Simulation summary

r2SCAN+rVV10 gives As14Au2Te19 (P1) (middle pair) (remark: doubtful: the cells may differ in a second way, such as a distortion that only some of them made, so their differences needn't come from the stated change) an interaction energy of the pair (negative for attraction) of -0.433 eV.
LAK gives W9Tl2Si16 (C2) (middle pair) (remark: doubtful: it includes the strain energy of another functional's geometry) an interaction energy of the pair (negative for attraction) of -0.602 eV.
DFT-HSE06 predicts that Mn7VB8 (P-1) (middle pair) (remark: doubtful: it includes the strain energy of another functional's geometry) has an interaction energy of the pair (negative for attraction) of 0.081 eV.